formula, space group, system, theory, remark, result
TlGaZrBr6, "P-31c, trigonal", -, r²SCAN+rVV10, -, volume 34.7 Å³/atom
TiMn2Ir3, "Cmmm, orthorhombic", -, r2SCAN meta-GGA, -, "sizes of spin moments (with spin-orbit coupling, Ir) 0.41 μB; net spin moment (with spin-orbit coupling) 9.02 μB per formula unit"
MgBeCd2Te4, "P3m1, trigonal", -, DFT (PBEsol), -, theoretical smallest direct gap 1.218 eV
(100) β-CuB4O7 surface, -, "O-terminated, with B beneath", r2SCAN meta-GGA, -, moment within spheres of topmost atoms (Cu) 0.69 μB
Y4RuPt, C2/c, 99Ru Mössbauer spectrum, r2SCAN meta-GGA, -, isomer shift against Ru metal (Ru) 0.18 mm/s; quadrupole coupling (Ru) -0.98 mm/s; field gradient Vzz (Ru) -12.7 ×10²¹ V/m²; field gradient's asymmetry (Ru) 0.39
Ba2InGaO5, "Imma, orthorhombic", -, r2SCAN meta-GGA, -, highest phonon frequency 797 cm-1; highest longitudinal phonon frequency at gamma 797 cm-1; mean phonon frequency 272 cm-1; Debye temperature of the mean phonon frequency 522 K; widest phonon gap 14 cm-1; zero point energy 50.6 meV/atom
Hg2SnSiAs4, "I-4, tetragonal", 119Sn Mössbauer spectrum, r²SCAN+rVV10, -, isomer shift against CaSnO3 or SnO2 (Sn) 1.88 mm/s; quadrupole splitting (Sn) 0.08 mm/s; field gradient Vzz (Sn) -0.92 ×10²¹ V/m²; field gradient's asymmetry (Sn) 0.00
Ca4Al5, "P63/mmc, hexagonal", -, r2SCAN meta-GGA, -, energy of formation -0.32 eV/atom
MgMoF6, "R-3, rhombohedral", "Mg_Mo⁰ center, 32-atom host supercell", DFT (PBEsol), -, mean outward shift of the defect site's first shell of neighbours 0.107 Å; largest shift of a host atom 0.174 Å
Ag2TeSeS2, Cc, "(010) surface, ending in S over Ag", r²SCAN+rVV10, -, surface energy 0.51 J/m2
Cu5FeSc6O13, "P-6m2, hexagonal", -, r²SCAN+U, -, gain of a spin spiral over the lowest collinear order 16.0 meV per magnetic atom; twist of the spin spiral 742 ° per nm
bcc Cs(110)/rhombohedral SrCN2(01-12) junction, -, -, r²SCAN+rVV10, this method failed a lab check: work of separation, work of separation 0.26 J/m²
Mg3Ga2Se6, "R3, rhombohedral", evaluated at temperature T = 300 K, r²SCAN+rVV10, -, lattice thermal conductivity 4.2 W/(m K); isotopically pure lattice thermal conductivity 4.3 W/(m K); lattice thermal conductivity in 100 nm grains 2.3 W/(m K); lattice thermal diffusivity 2.9 mm²/s; isochoric heat capacity 1.47 MJ/(m³ K); heat capacity weighted anharmonic linewidth percent of frequency 1.3
Pt2Cu2ZnGa2, "C2/m, monoclinic", -, r2SCAN meta-GGA, -, volume 13.8 Å³/atom
(110) KSi2P3 surface, "C2/c, monoclinic", "terminated by 2 P, with 2 Si beneath", r2SCAN meta-GGA, -, filled surface states above valence top 1.09 eV; tensile surface stress averaged over directions 0.7 N/m
Au2O(SeO3)2, "Pba2, orthorhombic", holes, HSE06 + SOC, "The holes are so heavy that they may hop rather than move in bands, which the calculation assumes", highest power factor over relaxation time (300 K) 5.5 ×10¹⁰ W/(m K² s); highest power factor over relaxation time (600 K) 4.1 ×10¹⁰ W/(m K² s); highest power factor over relaxation time (900 K) 3.8 ×10¹⁰ W/(m K² s)
RuIrO4, "I41md, tetragonal", -, r2SCAN meta-GGA, -, energy of formation -1.08 eV/atom
AgGaSe2O8, "C2/m, monoclinic", -, HSEsol, -, theoretical smallest direct gap 3.293 eV
CHKN4O, P21/c, -, r²SCAN and r²SCAN+rVV10, -, static permittivity 4.3
Cd2SeI2, "I-4m2, tetragonal", -, r²SCAN+D4, -, bulk modulus 16 GPa
ordered Cs1.5Rb0.5S, "P-4m2, tetragonal", at 0.5 GPa, r2SCAN meta-GGA, -, volume 42.5 Å³/atom
NaHgPO4, "Cmcm, orthorhombic", electrons as charge carriers, r²SCAN + SOC, -, Seebeck coefficient at 900 K (doping 1e+18 per cm³) -532 μV/K; Seebeck coefficient at 900 K (doping 1e+19 per cm³) -336 μV/K; Seebeck coefficient at 900 K (doping 1e+20 per cm³) -154 μV/K
TlCrH2Cl8, "P-1, triclinic", -, r²SCAN+U+rVV10, -, field gradient Vzz (Tl) 13.1 ×10²¹ V/m²; field gradient's asymmetry (Tl) 0.91; field gradient Vzz (Cr) 1.72 ×10²¹ V/m²; field gradient's asymmetry (Cr) 0.09; quadrupole coupling size (Cr) 6.23 MHz; highest NQR line (Cr) 3.12 MHz
BaSrAu4, P6/mmm, -, r2SCAN meta-GGA, -, elastic constant (C11) 103 GPa; elastic constant (C12) 74.8 GPa; elastic constant (C13) 34.1 GPa; elastic constant (C33) 55.1 GPa; elastic constant (C44) 21.4 GPa